We ran r²SCAN + SOC on ordered SnSe₁.₅S₀.₅ (P1̄, no. 2) (remark: The undoped crystal's own electrons and holes change the coefficient by 10 μV/K or more up to 10¹⁸ per cm³ at 600 K and up to 10¹⁹ at 900 K, and the second set's often at heavier doping and lower temperature too. Those values, of which some even have their sign reversed, hang on the gap, and on giving electrons and holes the same relaxation time. r2SCAN usually makes a gap too narrow. HSE06 gives these bands a gap of 1.06 eV) and found that its ratio of electrical conductivity to relaxation time along the highest-conductivity axis at 600 K without doping is 0.020 ×10¹⁸ per Ω m s, its ratio of electrical conductivity to relaxation time along the highest-conductivity axis at 900 K without doping is 0.36 ×10¹⁸ per Ω m s, its undoped σ/τ along the second-best conducting axis at 600 K is 0.018 ×10¹⁸ per Ω m s, its undoped σ/τ along the second-best conducting axis at 900 K is 0.34 ×10¹⁸ per Ω m s, its σ_3/τ (undoped, 600 K) is 0.013 ×10¹⁸ per Ω m s and its σ_3/τ (undoped, 900 K) is 0.23 ×10¹⁸ per Ω m s.

We ran r²SCAN + SOC on N₃SrW (P1, no. 1) (remark: The undoped crystal's own electrons and holes change the coefficient by 10 μV/K or more up to 10¹⁸ per cm³ at 900 K, and the second set's often at heavier doping and lower temperature too. Those values hang on the gap, and on giving electrons and holes the same relaxation time. r2SCAN usually makes a gap too narrow. HSE06 gives these bands a gap of 1.92 eV) and found that its ratio of electrical conductivity to relaxation time along the highest-conductivity axis at 600 K without doping is 0.00013 ×10¹⁸ per Ω m s, its ratio of electrical conductivity to relaxation time along the highest-conductivity axis at 900 K without doping is 0.014 ×10¹⁸ per Ω m s, its undoped σ/τ along the second-best conducting axis at 600 K is 6.2e-05 ×10¹⁸ per Ω m s, its undoped σ/τ along the second-best conducting axis at 900 K is 0.0054 ×10¹⁸ per Ω m s, its σ_3/τ (undoped, 600 K) is 3.5e-06 ×10¹⁸ per Ω m s and its σ_3/τ (undoped, 900 K) is 0.00041 ×10¹⁸ per Ω m s.

When Bi₃InO₇ (C222₁, no. 20) is calculated with r²SCAN + SOC (remark: The undoped crystal's own electrons and holes change the coefficient by 10 μV/K or more up to 10¹⁹ per cm³ at 300 K, up to 10²⁰ at 600 K and up to 10²¹ at 900 K, and the second set's often at heavier doping and lower temperature too. Those values, of which some even have their sign reversed, hang on the gap, and on giving electrons and holes the same relaxation time. r2SCAN usually makes a gap too narrow. HSE06 gives these bands a gap of 0.39 eV), the c-axis electrical conductivity per relaxation time σ/τ of the undoped material at 300 K is 0.088 ×10¹⁸ per Ω m s, the c-axis electrical conductivity per relaxation time σ/τ of the undoped material at 600 K is 2.2 ×10¹⁸ per Ω m s and the c-axis electrical conductivity per relaxation time σ/τ of the undoped material at 900 K is 7.0 ×10¹⁸ per Ω m s.

We ran r²SCAN + SOC on AsSiTe₃ (R3̄, no. 148) (remark: The undoped crystal's own electrons and holes change the coefficient by 10 μV/K or more up to 10¹⁸ per cm³ at 600 K and up to 10¹⁹ at 900 K, and the second set's often at heavier doping and lower temperature too. Those values hang on the gap, and on giving electrons and holes the same relaxation time. r2SCAN usually makes a gap too narrow. HSE06 gives these bands a gap of 0.89 eV) and found that its ratio of a-axis electrical conductivity to relaxation time at 600 K without doping is 0.013 ×10¹⁸ per Ω m s, its ratio of a-axis electrical conductivity to relaxation time at 900 K without doping is 0.21 ×10¹⁸ per Ω m s, its c-axis electrical conductivity per relaxation time σ/τ of the undoped material at 600 K is 0.0067 ×10¹⁸ per Ω m s and its c-axis electrical conductivity per relaxation time σ/τ of the undoped material at 900 K is 0.13 ×10¹⁸ per Ω m s.

We ran HSE06 + SOC on CdZnTe2 (R3m) and found that its 900 K conductivity-to-relaxation-time ratio (undoped) is 0.00063 ×10¹⁸ per Ω m s.

When GeLi (I4₁/a, no. 88) is calculated with r²SCAN + SOC (remark: The undoped crystal's own electrons and holes change the coefficient by 10 μV/K or more up to 10²⁰ per cm³ at 300 K, up to 10²⁰ at 600 K and up to 10²⁰ at 900 K, and the second set's often at heavier doping and lower temperature too. Those values, of which some even have their sign reversed, hang on the overlap, and on giving electrons and holes the same relaxation time. r2SCAN can close a real gap. HSE06 gives these bands no gap), the ratio of a-axis electrical conductivity to relaxation time at 300 K without doping is 30 ×10¹⁸ per Ω m s, the ratio of a-axis electrical conductivity to relaxation time at 600 K without doping is 34 ×10¹⁸ per Ω m s, the ratio of a-axis electrical conductivity to relaxation time at 900 K without doping is 40 ×10¹⁸ per Ω m s, the c-axis electrical conductivity per relaxation time σ/τ of the undoped material at 300 K is 25 ×10¹⁸ per Ω m s, the c-axis electrical conductivity per relaxation time σ/τ of the undoped material at 600 K is 30 ×10¹⁸ per Ω m s and the c-axis electrical conductivity per relaxation time σ/τ of the undoped material at 900 K is 38 ×10¹⁸ per Ω m s.

We ran HSE06 + SOC on HfCoAs (Pnma) and found that its ratio of a-axis electrical conductivity to relaxation time at 300 K without doping is 11 ×10¹⁸ per Ω m s, its ratio of a-axis electrical conductivity to relaxation time at 600 K without doping is 11 ×10¹⁸ per Ω m s, its ratio of a-axis electrical conductivity to relaxation time at 900 K without doping is 13 ×10¹⁸ per Ω m s, its intrinsic b-axis conductivity per unit relaxation time (σ_b/τ) at T = 300 K is 20 ×10¹⁸ per Ω m s, its intrinsic b-axis conductivity per unit relaxation time (σ_b/τ) at T = 600 K is 28 ×10¹⁸ per Ω m s and its intrinsic b-axis conductivity per unit relaxation time (σ_b/τ) at T = 900 K is 39 ×10¹⁸ per Ω m s.

We ran HSE06 + SOC on BaMgSb₂Sn (Cmc2₁, no. 36) and found that its ratio of a-axis electrical conductivity to relaxation time at 300 K without doping is 69 ×10¹⁸ per Ω m s, its ratio of a-axis electrical conductivity to relaxation time at 600 K without doping is 71 ×10¹⁸ per Ω m s, its ratio of a-axis electrical conductivity to relaxation time at 900 K without doping is 76 ×10¹⁸ per Ω m s, its intrinsic b-axis conductivity per unit relaxation time (σ_b/τ) at T = 300 K is 14 ×10¹⁸ per Ω m s, its intrinsic b-axis conductivity per unit relaxation time (σ_b/τ) at T = 600 K is 14 ×10¹⁸ per Ω m s and its intrinsic b-axis conductivity per unit relaxation time (σ_b/τ) at T = 900 K is 13 ×10¹⁸ per Ω m s.

We ran r²SCAN + SOC on Ba2SrSnO (Imma) (remark: The undoped crystal's own electrons and holes change the coefficient by 10 μV/K or more up to 10¹⁹ per cm³ at 300 K, up to 10²⁰ at 600 K and up to 10²⁰ at 900 K, and the second set's often at heavier doping and lower temperature too. Those values, of which some even have their sign reversed, hang on the overlap, and on giving electrons and holes the same relaxation time. r2SCAN can close a real gap. HSE06 gives these bands no gap) and found that its ratio of a-axis electrical conductivity to relaxation time at 300 K without doping is 1.5 ×10¹⁸ per Ω m s, its ratio of a-axis electrical conductivity to relaxation time at 600 K without doping is 2.9 ×10¹⁸ per Ω m s, its ratio of a-axis electrical conductivity to relaxation time at 900 K without doping is 4.8 ×10¹⁸ per Ω m s, its intrinsic b-axis conductivity per unit relaxation time (σ_b/τ) at T = 300 K is 3.4 ×10¹⁸ per Ω m s, its intrinsic b-axis conductivity per unit relaxation time (σ_b/τ) at T = 600 K is 8.4 ×10¹⁸ per Ω m s and its intrinsic b-axis conductivity per unit relaxation time (σ_b/τ) at T = 900 K is 13 ×10¹⁸ per Ω m s.

We ran r²SCAN + SOC on CuPt-ordered Ga₀.₅Al₀.₅As and found that its ratio of a-axis electrical conductivity to relaxation time at 900 K without doping is 0.0025 ×10¹⁸ per Ω m s and its c-axis electrical conductivity per relaxation time σ/τ of the undoped material at 900 K is 0.0016 ×10¹⁸ per Ω m s.

We ran HSE06 + SOC on AsPSiZn (I2₁2₁2₁, no. 24) and found that its ratio of a-axis electrical conductivity to relaxation time at 900 K without doping is 0.00010 ×10¹⁸ per Ω m s, its intrinsic b-axis conductivity per unit relaxation time (σ_b/τ) at T = 900 K is 0.00012 ×10¹⁸ per Ω m s and its c-axis electrical conductivity per relaxation time σ/τ of the undoped material at 900 K is 0.00015 ×10¹⁸ per Ω m s.

We ran HSE06 + SOC on AsKSn (P6₃mc, no. 186) and found that its ratio of a-axis electrical conductivity to relaxation time at 600 K without doping is 0.00070 ×10¹⁸ per Ω m s, its ratio of a-axis electrical conductivity to relaxation time at 900 K without doping is 0.022 ×10¹⁸ per Ω m s, its c-axis electrical conductivity per relaxation time σ/τ of the undoped material at 600 K is 0.00086 ×10¹⁸ per Ω m s and its c-axis electrical conductivity per relaxation time σ/τ of the undoped material at 900 K is 0.029 ×10¹⁸ per Ω m s.

When As₄Ca₃Cu₂Mg₂ (P3̄m1, no. 164) is calculated with HSE06 + SOC, the 600 K conductivity-to-relaxation-time ratio (undoped) is 0.0017 ×10¹⁸ per Ω m s and the 900 K conductivity-to-relaxation-time ratio (undoped) is 0.051 ×10¹⁸ per Ω m s.

When Ag₂S₄SbY (P2/m, no. 10) is calculated with r²SCAN + SOC (remark: The undoped crystal's own electrons and holes change the coefficient by 10 μV/K or more up to 10¹⁸ per cm³ at 600 K and up to 10¹⁹ at 900 K, and the second set's often at heavier doping and lower temperature too. Those values hang on the gap, and on giving electrons and holes the same relaxation time. r2SCAN usually makes a gap too narrow. HSE06 gives these bands a gap of 0.79 eV), the ratio of electrical conductivity to relaxation time along the highest-conductivity axis at 300 K without doping is 0.00025 ×10¹⁸ per Ω m s, the ratio of electrical conductivity to relaxation time along the highest-conductivity axis at 600 K without doping is 0.072 ×10¹⁸ per Ω m s, the ratio of electrical conductivity to relaxation time along the highest-conductivity axis at 900 K without doping is 0.66 ×10¹⁸ per Ω m s, the undoped σ/τ along the second-best conducting axis at 300 K is 0.00014 ×10¹⁸ per Ω m s, the undoped σ/τ along the second-best conducting axis at 600 K is 0.053 ×10¹⁸ per Ω m s and the undoped σ/τ along the second-best conducting axis at 900 K is 0.61 ×10¹⁸ per Ω m s.

When Cu2HgSiTe2S2 (C2) is calculated with r²SCAN + SOC (remark: The undoped crystal's own electrons and holes change the coefficient by 10 μV/K or more up to 10¹⁸ per cm³ at 600 K and up to 10¹⁹ at 900 K, and the second set's often at heavier doping and lower temperature too. Those values, of which some even have their sign reversed, hang on the gap, and on giving electrons and holes the same relaxation time. r2SCAN usually makes a gap too narrow. HSE06 gives these bands a gap of 0.96 eV), the 300 K conductivity-to-relaxation-time ratio (undoped) is 0.00093 ×10¹⁸ per Ω m s, the 600 K conductivity-to-relaxation-time ratio (undoped) is 0.088 ×10¹⁸ per Ω m s and the 900 K conductivity-to-relaxation-time ratio (undoped) is 0.60 ×10¹⁸ per Ω m s.

We ran HSE06 + SOC on half-Heusler AuBiCa and found that its 300 K conductivity-to-relaxation-time ratio (undoped) is 57 ×10¹⁸ per Ω m s, its 600 K conductivity-to-relaxation-time ratio (undoped) is 58 ×10¹⁸ per Ω m s and its 900 K conductivity-to-relaxation-time ratio (undoped) is 61 ×10¹⁸ per Ω m s.

When As₄Sn₃ (P4̄3m, no. 215) is calculated with r²SCAN + SOC (remark: The undoped crystal's own electrons and holes change the coefficient by 10 μV/K or more up to 10¹⁹ per cm³ at 900 K, and the second set's often at heavier doping and lower temperature too. Those values hang on the gap, and on giving electrons and holes the same relaxation time. r2SCAN usually makes a gap too narrow. HSE06 gives these bands a gap of 1.09 eV), the 600 K conductivity-to-relaxation-time ratio (undoped) is 0.0038 ×10¹⁸ per Ω m s and the 900 K conductivity-to-relaxation-time ratio (undoped) is 0.11 ×10¹⁸ per Ω m s.

When Ga₄Sb₂SnTe (I4̄2m, no. 121) is calculated with r²SCAN + SOC (remark: The undoped crystal's own electrons and holes change the coefficient by 10 μV/K or more up to 10¹⁸ per cm³ at 600 K and up to 10¹⁹ at 900 K, and the second set's often at heavier doping and lower temperature too. Those values, of which some even have their sign reversed, hang on the gap, and on giving electrons and holes the same relaxation time. r2SCAN usually makes a gap too narrow. HSE06 gives these bands a gap of 0.63 eV), the ratio of a-axis electrical conductivity to relaxation time at 300 K without doping is 0.0055 ×10¹⁸ per Ω m s, the ratio of a-axis electrical conductivity to relaxation time at 600 K without doping is 0.16 ×10¹⁸ per Ω m s, the ratio of a-axis electrical conductivity to relaxation time at 900 K without doping is 0.78 ×10¹⁸ per Ω m s, the c-axis electrical conductivity per relaxation time σ/τ of the undoped material at 300 K is 0.0056 ×10¹⁸ per Ω m s, the c-axis electrical conductivity per relaxation time σ/τ of the undoped material at 600 K is 0.16 ×10¹⁸ per Ω m s and the c-axis electrical conductivity per relaxation time σ/τ of the undoped material at 900 K is 0.76 ×10¹⁸ per Ω m s.

When PtGe2Te2Se2 (C2/m) is calculated with r²SCAN + SOC (remark: The undoped crystal's own electrons and holes change the coefficient by 10 μV/K or more up to 10¹⁸ per cm³ at 300 K, up to 10¹⁹ at 600 K and up to 10²⁰ at 900 K, and the second set's often at heavier doping and lower temperature too. Those values, of which some even have their sign reversed, hang on the gap, and on giving electrons and holes the same relaxation time. r2SCAN usually makes a gap too narrow. HSE06 gives these bands a gap of 0.40 eV), the 300 K conductivity-to-relaxation-time ratio (undoped) is 0.12 ×10¹⁸ per Ω m s, the 600 K conductivity-to-relaxation-time ratio (undoped) is 1.2 ×10¹⁸ per Ω m s and the 900 K conductivity-to-relaxation-time ratio (undoped) is 3.9 ×10¹⁸ per Ω m s.

We ran HSE06 + SOC on Ge₃LiSr₂ (Fmmm, no. 69) and found that its ratio of a-axis electrical conductivity to relaxation time at 300 K without doping is 68 ×10¹⁸ per Ω m s, its ratio of a-axis electrical conductivity to relaxation time at 600 K without doping is 71 ×10¹⁸ per Ω m s, its ratio of a-axis electrical conductivity to relaxation time at 900 K without doping is 75 ×10¹⁸ per Ω m s, its intrinsic b-axis conductivity per unit relaxation time (σ_b/τ) at T = 300 K is 36 ×10¹⁸ per Ω m s, its intrinsic b-axis conductivity per unit relaxation time (σ_b/τ) at T = 600 K is 37 ×10¹⁸ per Ω m s and its intrinsic b-axis conductivity per unit relaxation time (σ_b/τ) at T = 900 K is 39 ×10¹⁸ per Ω m s.